[r²SCAN] Pt2CrAl (I4/mmm): magnitude of the Cr spin magnetic moment with spin-orbit coupling = 3.31 Bohr magnetons
[r²SCAN+U] YbMnF₆ (P-1): magnitude of the Yb spin magnetic moment with spin-orbit coupling = 0.85 Bohr magnetons, magnitude of the Mn spin magnetic moment with spin-orbit coupling = 3.29 Bohr magnetons, total spin mag. moment incl. SO coupling = 3.08 μB per formula unit
[r²SCAN+U] HgV₂(P₂O₇)₂ (P-1): magnitude of the V spin magnetic moment with spin-orbit coupling = 1.53 Bohr magnetons, total spin mag. moment incl. SO coupling = 4.00 μB per formula unit
[r²SCAN+U] Cu₂TaF₈ (P-3m1): magnitude of the Cu spin magnetic moment with spin-orbit coupling = 0.41 Bohr magnetons, total spin mag. moment incl. SO coupling = 0.99 μB per formula unit